First-principles data

We ran DFT (PBEsol) on NiTa7 in P4/mmm (lattice parameters set to TiTa7 values) and found that its lowest optical phonon at the zone centre (negative if imaginary) is 92.31 cm⁻¹. When CuMgP2Y in P3m1 is calculated with vdW-DF2, the volume is 20.3 Å³ per atom.